BEEF-vdW run on iron copper nitride (FeCuN) (P4/nmm), at a pressure of 4 GPa finished: magnetic moment = 0.70 μB per atom
r²SCAN run on Sr2ScSnO6 (Fm-3m) finished: Curie temperature = 130 K, mean field temperature = 183 K, Curie Weiss temperature = 183 K, magnon bandwidth = 848 meV
GGA-PBEsol run on Ba2SeH2 (P-3m1) finished: calculated smallest direct gap = 2.171 eV
r2SCAN+rVV10 run on K4La3US8 (R-3m) finished: magnetic moment = 0.00 μB per atom
r²SCAN run on Ca3Ga11 (Immm), (100) surface finished: surface energy = 0.75 J/m²
SevenNet-l3i5+D3(BJ) (machine-learned potential) run on BaSe2O5 (C2/c), sheet, 2 layers finished: cleavage energy = 0.43 J/m²
r2SCAN with HSE06 band edges run on strontium copper arsenide (SrCuAs) (P6_3/mmc), Li at the Sr position (LiSr), in the growth limit that most favours this defect finished: formation energy with Fermi level at valence band top (charge 0) = 0.29 eV, formation energy with Fermi level at valence band top (charge -1) = 0.29 eV
r²SCAN run on actinium bismuth oxide (Ac6BiO12) (R-3) finished: formation energy = -3.07 eV per atom
r2SCAN + spin-orbit coupling run on double perovskite Ca2ScTaO6, p-type conduction finished: highest power factor over relaxation time (300 K) = 13 ×10¹⁰ W/(m K² s), highest power factor over relaxation time (600 K) = 21 ×10¹⁰ W/(m K² s), highest power factor over relaxation time (900 K) = 25 ×10¹⁰ W/(m K² s)
r2SCAN+D3(BJ) run on beryllium gallium aluminum selenide (BeGaAlSe4) (I-4) finished: hole mass (harmonic mean over directions) = 0.436 m_e
r2SCAN + spin-orbit coupling run on FeAsSe (P2_1) finished: valence spin splitting = 1 meV, conduction spin splitting = 0.00 meV
HSE run on Mg3TeO6 (R-3) finished: magnetic moment = 0.00 μB per atom
HSE run on Cu2MnZr8(PO4)12 (P-1) finished: calculated band gap = 3.85 eV
r2SCAN+rVV10 shifted to the HSE06 gap run on Cs3Tl3SrBr8 (R-3m) finished: refractive index at long wavelengths = 1.79, electronic permittivity = 3.20, refractive index at 589 nm = 1.84, birefringence at long wavelengths = 0.013, birefringence at 589 nm = 0.015, Abbe number = 24
r²SCAN run on Y2Ir2Zn3 intermetallic (C2/m) finished: resistivity times mean free path along worst axis = 20.6 ×10⁻¹⁶ Ω m²
r²SCAN run on potassium vanadium sulfide (KV6S8) (P-6) finished: largest atomic moment = 1.85 μB, magnetisation = 0.00 T, lead of parallel spins over the best other order = -169 meV per magnetic atom